Simulation summary

| compound | symmetry | system | experiment | theory | remark | result |
|---|---|---|---|---|---|---|
| Ac$_{2}$FeRhO$_{6}$ | No. 14 | - | - | HSE06 hybrid DFT | - | maximum absolute local magnetic moment on Fe (atomic-sphere integration) 3.98 μ_B |
| Ba$_{2}$CaBi$_{2}$ | No. 36 | - | - | r2SCAN with spin–orbit coupling | The undoped crystal's own electrons and holes change the coefficient by 10 μV/K or more up to 10¹⁸ per cm³ at 900 K, and the second set's often at heavier doping and lower temperature too. Those values hang on the gap, and on giving electrons and holes the same relaxation time. r2SCAN usually makes a gap too narrow | Seebeck coefficient S$_{a}$ of the undoped material at 600 K -398 μV K⁻¹; Seebeck coefficient S$_{a}$ of the undoped material at 900 K -295 μV K⁻¹; thermoelectric power of the undoped crystal parallel to the b axis at 600 K -587 μV K⁻¹; thermoelectric power of the undoped crystal parallel to the b axis at 900 K -386 μV K⁻¹; undoped thermopower at 900 K with ∇T along c -164 μV K⁻¹ |
| bixbyite In2O3 | Ia-3 | F on O's site next to Ga on In's site | - | r2SCAN meta-GGA | - | binding energy (energy released on pairing) for $\mathrm{F_{O}}$ (q = +1) + $\mathrm{Ga_{In}}$ (q = 0) -> ($\mathrm{F_{O}}$-$\mathrm{Ga_{In}}$) (q = +1) 0.17 eV |
| Cr2S3 | P-1 | - | - | r2SCAN meta-GGA | - | m$_{e}$* (DOS) 3.4 mₑ; 300 K effective density of conduction-band states N$_{C}$ 1.6e+20 cm⁻³; CB1–CB2 separation within the CBM spin channel 0.25 eV; effective hole mass 1.7 mₑ; hole DOS mass m$_{dh}$ 3.9 mₑ; N$_{v}$ at 300 K 1.9e+20 cm⁻³ |
| rutile CoF$_{2}$ | - | - | shear modulus = 37.71 GPa (rutile, 298 K, Hill average from single-crystal elastic constants, ultrasonic pulse), Poisson's ratio = 0.347 (rutile, 298 K, Hill average from single-crystal elastic constants, ultrasonic pulse) | vdW-DF3-opt2 | - | G (polycrystalline average) 34.3 GPa; aggregate Young's modulus 93.3 GPa; orientation-averaged Poisson's ratio 0.361; C$_{11}$ 125 GPa; C$_{12}$ 103 GPa; C$_{13}$ 91.7 GPa |
| stannite-type Cu$_{2}$HgGeS$_{4}$ | - | chromium-on-copper substitution ($\mathrm{Cr_{Cu}}$) | - | r2SCAN with HSE06 band edges | - | ε(+/0) − E$_{v}$ 0.93 eV; E$_{c}$ − ε(+/0) 0.16 eV |
| Pd$_{7}$Al | No. 225 | neutral palladium-site vacancy ($\mathrm{V_{Pd}}$) (next to 2 Al and 10 Pd), 32-atom cell, Al-rich growth conditions | - | MACE-MPA-0 (machine-learned potential) | - | defect formation enthalpy ΔH$_{f}$ 0.90 eV |
| Y2Mn3FeGe4 | P-4m2 | - | - | r2SCAN meta-GGA | - | average Bader volume of Y 15.9 Å3; average Bader volume of Mn 13.9 Å3; average Bader volume of Fe 14.4 Å3; average Bader volume of Ge 22.1 Å3 |
| La$_{4}$Cu$_{3}$O$_{4}$S$_{4}$ | No. 121 | - | - | r2SCAN meta-GGA | - | density 5.84 g/cm³; E$_{hull}$ (compound itself excluded from the hull) 11 meV per atom; cohesive energy (E$_{coh}$) 5.76 eV per atom; total density of states (TDOS) at E$_{F}$ 0.42 per eV per atom |
| Sr$_{3}$TeS$_{2}$ | No. 164 | - | - | HSE06 hybrid DFT | - | calculated E$_{gap}$ 2.33 eV |
| Sr$_{2}$Ca(BO$_{3}$)$_{2}$ | No. 12 | 300 K | - | r2SCAN meta-GGA | - | cubic-to-harmonic force ratio in percent at classical thermal displacements 14; percentage of the inverse lifetime of heat-carrying phonons due to four-phonon collisions 12; tunnelling contribution as a percentage of thermal conductivity 12 |
| ordered Sc$_{0.5}$Al$_{0.5}$N | No. 33 | (110) facet | - | r2SCAN meta-GGA | - | surface energy σ 1.90 J/m² |
| Sr2Sc2Sn2O | I4/mmm | - | - | r2SCAN meta-GGA | - | partial DOS of Sr 4d states at E$_{F}$ per eV and Sr atom 0.011; partial DOS of Sc 3d states at E$_{F}$ per eV and Sc atom 0.11; partial DOS of Sn 5s states at E$_{F}$ per eV and Sn atom 0.002; partial DOS of Sn 5p states at E$_{F}$ per eV and Sn atom 0.046; partial DOS of O 2p states at E$_{F}$ per eV and O atom 0.007 |
| TiTa4S10 | R3m | - | - | r2SCAN+rVV10 | - | N(E$_{F}$) 0.55 per eV per atom |
| C$_{6}$H$_{4}$N$_{10}$S$_{2}$Zn | No. 15 | holes | - | r2SCAN with spin–orbit coupling | The undoped crystal's own electrons and holes change the coefficient by 10 μV/K or more up to 10¹⁸ per cm³ at 900 K, and the second set's often at heavier doping and lower temperature too. Those values hang on the gap, and on giving electrons and holes the same relaxation time. r2SCAN usually makes a gap too narrow. HSE06 gives these bands a gap of 2.39 eV; The holes are so heavy that they may hop rather than move in bands, which the calculation assumes | thermopower S with 1e+18 carriers/cm³ at 600 K 786 μV K⁻¹; thermopower S with 1e+19 carriers/cm³ at 600 K 587 μV K⁻¹; thermopower S with 1e+20 carriers/cm³ at 600 K 389 μV K⁻¹; thermopower S with 1e+21 carriers/cm³ at 600 K 191 μV K⁻¹ |
| Li$_{3}$Ca$_{2}$NbO$_{6}$ | No. 12 | - | - | r2SCAN meta-GGA | - | average Bader volume of Li 3.4 Å3; average Bader volume of Ca 11.3 Å3; average Bader volume of Nb 8.8 Å3; average Bader volume of O 15.9 Å3 |